Calculated properties

## LaAuGa2 (space group R-3m), -3% biaxial strain in the (0001) plane
GGA-PBEsol results
average volume per atom: 21 A^3/atom

## IrMo3Ta6 (space group P21/m)
r²SCAN results
mean Bader charge on tantalum atoms: 0.57 e
mean Bader charge on molybdenum atoms: -0.55 e
mean Bader charge on iridium atoms: -1.78 e

## AgInW2O8 (space group P2/c, #13), thulium-for-silver substitution, in the growth regime where the defect forms most readily
r2SCAN with HSE06 band edges results
remark: further charges may be stable
formation energy in the +2 charge state with the Fermi level at the valence band maximum: -2.81 eV
formation energy in the +1 charge state with the Fermi level at the valence band maximum: -0.30 eV

## SnY2GeO7 (space group Cm)
HSE06 results
calculated lowest direct bandgap: 5.370 eV

## PbCuTe2O7 (space group Pbcm)
r2SCAN+U results
calculated minimum vertical gap between the valence and conduction bands: 2.33 eV
calculated band gap including spin-orbit coupling: 2.27 eV

## SnAu6Cu (space group C2/m)
r²SCAN results
distance between the nearest copper and gold atoms: 2.62 Å
distance between the nearest gold and tin atoms: 2.82 Å

## KHI2 (space group Pmn21)
r2SCANh, of the electrons alone, at long wavelengths results
linear birefringence: 0.274
index of refraction (n): 1.693

## CuAg (space group P4/mmm), -2.25% uniaxial strain along [110]
r²SCAN results
mean ε_trans: 0.926 %

## Al5As3Sb2 (space group R3m)
HISS+SOC results
calculated lowest direct bandgap: 1.475 eV
hole effective mass (harmonic mean over directions): 0.236 mₑ

## Mo4V2Ge3C3 (space group C2/c)
r²SCAN results
Fermi-level DOS projected onto V 3d orbitals (per eV per V atom): 1.01
Fermi-level DOS projected onto Mo 4d orbitals (per eV per Mo atom): 0.79
Fermi-level DOS projected onto Ge 4s orbitals (per eV per Ge atom): 0.038
Fermi-level DOS projected onto Ge 4p orbitals (per eV per Ge atom): 0.22
Fermi-level DOS projected onto C 2p orbitals (per eV per C atom): 0.095

## AlTa4C3 (space group P63/mmc)
r²SCAN results
bulk modulus K: 249 GPa
experiment: bulk modulus 261 GPa (high-pressure X-ray diffraction)

## AuIrHf (space group I4mm)
r²SCAN results
L*: 70
a*: 0.00
b*: -3
CIE 1976 a,b chroma: 3

## In9Ir2Ba (space group P6/mmm)
r²SCAN results
11 component of the elastic stiffness tensor in Voigt notation: 125 GPa
12 component of the elastic stiffness tensor in Voigt notation: 67.0 GPa
13 component of the elastic stiffness tensor in Voigt notation: 37.8 GPa
33 component of the elastic stiffness tensor in Voigt notation: 96.3 GPa
44 component of the elastic stiffness tensor in Voigt notation: 38.2 GPa

## magnesium dititanate (space group Cmcm), at 300 K
r²SCAN results
median mean free path (MFP) of heat-conducting phonons: 8.6 nm
median velocity of the phonons responsible for heat conduction: 3.2 km s⁻¹
median relaxation time of heat-carrying phonons: 3.0 ps

## RbIn3Cr2O14H6 (space group R-3m)
r²SCAN results
density of states effective mass for electrons: 15 mₑ
conduction band effective density of states Nc at 300 K: 1.5e+21 per cm³
energy of the next conduction band above the lowest one: 0.00 eV
effective hole mass: 1.2 mₑ
valence band DOS mass: 2.1 mₑ
VB effective density of states at 300 K: 7.7e+19 per cm³

## HgCdS2 (space group I-42d), +1% biaxial strain in the (100) plane
SevenNet-0+D3(BJ) (machine-learned potential) results
frequency of the lowest Γ-point optical mode (negative values denote imaginary frequencies): 25.66 cm-1

## Hf2TaRu (space group P4/mmm)
rSCAN results
N(E) within ~0.2 eV of EF: 0.841 states/eV per atom
average Fermi velocity: 4.456 10⁵ m/s

## AgNiPt4 (space group P4/mmm)
GGA-PBEsol results
bulk modulus K: 237 GPa

## AuSrAs (space group I41md), (110) slab, 7.7 Å film
HSE03 results
remark: doubtful: it includes the strain energy of another functional's geometry
surface formation energy: 0.6 J m⁻²

## WMgN2 (space group P63/mmc), -1% biaxial strain in the (0001) plane
HSE06 results
average volume per atom: 9 A^3/atom

## SrMgBiF (space group P4/nmm)
r2SCAN+rVV10 results
shear modulus of elasticity: 27.0 GPa
tensile modulus: 67.5 GPa
ν: 0.25
density ρ: 5.88 g/cc
modulus of hydrostatic compression: 44.6 GPa
elastic anisotropy (universal index): 0.40

## amorphous 80.6SiO2–14.7ZrO2–4.7B2O3 (mol%)
r²SCAN results
remark: a learned potential made the glass
static dielectric constant: 4.786

## Ir6WTa (space group P4/mmm)
PET-OMat-S (machine-learned potential) results
average volume per atom: 15 A^3/atom

## BaCuBi (space group P-6m2), Ag substituting for Cu, 1 in 8
GGA-PBEsol results
N(E) within ~0.4 eV of EF: 0.345 states/eV per atom